Computed values

DFT-r2SCAN run on Ba2RhIrZn6 [R-3m, No. 166] finished: unit-cell volume (hexagonal axes) = 667.5 Å³, number of formula units Z = 3
DFT-HSE06 run on Na2BaSnCl6 [R3, No. 146] finished: unit-cell volume (hexagonal axes) = 898.5 Å³, number of formula units Z = 3
DFT-r2SCAN run on Hf4GaSiC2 [P-6m2, No. 187] finished: unit-cell volume (Z = 1) = 126.6 Å³
DFT-r2SCAN run on TiRh3 [Pm-3m] finished: unit-cell volume (4 atoms) = 55.97 Å³
r2SCAN+SOC run on CuAg3Zn2Sn2S8 [P1, No. 1] finished: unit-cell volume (16 atoms) = 355.9 Å³
r2SCANh run on TlLa7GaAl7O24 [R3, No. 146] finished: unit-cell volume (hexagonal axes) = 1310 Å³, number of atoms in the cell = 120
vdW-DF3-opt2 run on As4XeKrO6 [P1, No. 1] finished: unit-cell volume = 274.3 Å³, number of formula units Z = 1, volume per atom = 22.86 Å³
DFT-r2SCAN run on MnAl7W12O48 [P1, No. 1] finished: unit-cell volume (68 atoms) = 1044 Å³
MS-B86bl run on Co2GaGe2 [P-3m1, No. 164] finished: unit-cell volume = 67.42 Å³, number of atoms in the cell = 5, volume per atom = 13.48 Å³
DFT-PBEsol run on CrTaS4 [Cmmm, No. 65] finished: unit-cell volume (Z = 2) = 221.0 Å³, volume per atom = 18.41 Å³
DFT (LDA) run on Mg2Ge (dimagnesium germanide) [P-62m, No. 189] finished: unit-cell volume = 177.3 Å³, number of formula units Z = 3
MACE-MPA-0 (machine-learned potential) run on Ru8Ga [I4/mmm, No. 139] finished: unit-cell volume = 254.5 Å³, number of atoms in the cell = 18